Simulation summary

## Ag₃VTe₄ (P4̄3m)
r²SCAN+rVV10 results
S_vib at 50 K: 76.8 J/(mol K)
S_vib at 100 K: 161.6 J/(mol K)
S_vib at 200 K: 278.4 J/(mol K)
S_vib at 298 K: 353.6 J/(mol K)
S_vib at 600 K: 490.4 J/(mol K)
S_vib at 1000 K: 592.0 J/(mol K)

## V₃B₂ (P4/mbm)
DFT-r2SCAN results
S_vib at 50 K: 0.5 J/(mol K)
S_vib at 100 K: 7.5 J/(mol K)
S_vib at 200 K: 36.5 J/(mol K)
S_vib at 298 K: 67.5 J/(mol K)
S_vib at 600 K: 139.5 J/(mol K)
S_vib at 1000 K: 199.5 J/(mol K)

## cubic quadruple perovskite CaMn₇O₁₂
r²SCAN+U results
S_vib at 50 K: 16 J/(mol K)
S_vib at 100 K: 76 J/(mol K)
S_vib at 200 K: 232 J/(mol K)
S_vib at 298 K: 372 J/(mol K)
S_vib at 600 K: 678 J/(mol K)
S_vib at 1000 K: 922 J/(mol K)

## Ir₅B₄ (P6₃/mmc)
DFT-r2SCAN results
S_vib at 50 K: 21.6 J/(mol K)
S_vib at 100 K: 72.9 J/(mol K)
S_vib at 200 K: 162.9 J/(mol K)
S_vib at 298 K: 232.2 J/(mol K)
S_vib at 600 K: 373.5 J/(mol K)
S_vib at 1000 K: 484.2 J/(mol K)

## SrLa₃V₄O₁₆ (P4̄m2)
DFT-r2SCAN results
S_vib at 50 K: 43 J/(mol K)
S_vib at 100 K: 154 J/(mol K)
S_vib at 200 K: 370 J/(mol K)
S_vib at 298 K: 538 J/(mol K)
S_vib at 600 K: 898 J/(mol K)
S_vib at 1000 K: 1188 J/(mol K)

## MAX-phase Ta₂GaC
DFT-r2SCAN results
S_vib at 50 K: 9.2 J/(mol K)
S_vib at 100 K: 35.2 J/(mol K)
S_vib at 200 K: 78.4 J/(mol K)
S_vib at 298 K: 109.6 J/(mol K)
S_vib at 600 K: 172.4 J/(mol K)
S_vib at 1000 K: 221.6 J/(mol K)

## half-Heusler VCoGe
DFT-r2SCAN results
S_vib at 50 K: 2.7 J/(mol K)
S_vib at 100 K: 15.3 J/(mol K)
S_vib at 200 K: 47.1 J/(mol K)
S_vib at 298 K: 72.0 J/(mol K)
S_vib at 600 K: 121.2 J/(mol K)
S_vib at 1000 K: 158.7 J/(mol K)

## NaTl₃Cu₄Te₂O₁₂ (C2/m)
DFT-r2SCAN results
S_vib at 50 K: 97 J/(mol K)
S_vib at 100 K: 216 J/(mol K)
S_vib at 200 K: 418 J/(mol K)
S_vib at 298 K: 579 J/(mol K)
S_vib at 600 K: 920 J/(mol K)
S_vib at 1000 K: 1188 J/(mol K)

## monoclinic Gd₂MoO₆
DFT-r2SCAN results
S_vib at 50 K: 14.4 J/(mol K)
S_vib at 100 K: 53.1 J/(mol K)
S_vib at 200 K: 129.6 J/(mol K)
S_vib at 298 K: 192.6 J/(mol K)
S_vib at 600 K: 328.5 J/(mol K)
S_vib at 1000 K: 437.4 J/(mol K)

## MgMnGa4Se8 (P-4)
r²SCAN+rVV10 results
S_vib at 50 K: 67 J/(mol K)
S_vib at 100 K: 182 J/(mol K)
S_vib at 200 K: 368 J/(mol K)
S_vib at 298 K: 494 J/(mol K)
S_vib at 600 K: 731 J/(mol K)
S_vib at 1000 K: 907 J/(mol K)

## SbO₂F (Cc)
DFT-r2SCAN results
S_vib at 100 K: 16.8 J/(mol K)
S_vib at 200 K: 49.2 J/(mol K)
S_vib at 298 K: 76.4 J/(mol K)
S_vib at 600 K: 135.6 J/(mol K)
S_vib at 1000 K: 184.0 J/(mol K)

## YAgP₂Se₆ (P3̄1c)
r²SCAN+rVV10 results
S_vib at 50 K: 77 J/(mol K)
S_vib at 100 K: 168 J/(mol K)
S_vib at 200 K: 299 J/(mol K)
S_vib at 298 K: 387 J/(mol K)
S_vib at 600 K: 553 J/(mol K)
S_vib at 1000 K: 679 J/(mol K)